Simulation summary

C15H18Cl2O (C2, no. 5) by HSE06 → theoretical E_gap 5.2 eV
Na2FeCl4 (Pbam) by r²SCAN+U → electron effective mass for density of states calculations 26 m_0, electron effective density of states (Nc) at room temperature 3.3e+21 cm^-3, energy separation to the next conduction band of the same spin 0.00 eV, mh* 18 m_0, mdh* 16 m_0, effective DOS Nv (T = 300 K) 1.6e+21 cm^-3
La4Ni3Sn8 (Pmm2) by r²SCAN → modulus of rigidity (G) 39.0 GPa, Young's modulus of elasticity 99.2 GPa, Poisson's ratio 0.27, ρ 7.48 g/cm3, bulk modulus 72.5 GPa, universal anisotropy index A^U 0.32
HfSSe on HfS2 by r²SCAN+rVV10 with HSE06 band edges (remark: this method failed a lab check: barrier for holes) → valence band discontinuity ΔEv (positive if higher in HfS2) -0.674 eV
intermetallic InGa4Sn (P6/mmm, no. 191) by r²SCAN → R at λ = 450 nm 81 %, R at λ = 550 nm 78 %, R at λ = 633 nm 74 %, R at λ = 650 nm 73 %
amorphous Si0.78Zr0.22O0.348N1.101 by r²SCAN+rVV10 (remark: a learned potential made the glass) → harmonic cV at 100 K 0.168 kJ/(kg K), harmonic cV at 150 K 0.293 kJ/(kg K), harmonic cV at 200 K 0.405 kJ/(kg K), harmonic cV at 250 K 0.500 kJ/(kg K), harmonic cV at room temperature 0.580 kJ/(kg K), harmonic cV at 400 K 0.696 kJ/(kg K)
BaCu2Se2 (Pnma), Mg on Cu's site, site 4c at 0.06 0.25 0.89 by HSE06 (remark: further charges may be stable) → (1+/0) donor level above the valence band 1.68 eV, donor ionization energy (1+/0) 0.01 eV
SrPdCuSn2 (I-4m2) by r²SCAN → Sr 4d PDOS at EF (states/eV/Sr atom) 0.48, Pd 4d PDOS at EF (states/eV/Pd atom) 0.29, Cu 3d PDOS at EF (states/eV/Cu atom) 0.13, Sn 5s PDOS at EF (states/eV/Sn atom) 0.053, Sn 5p PDOS at EF (states/eV/Sn atom) 0.53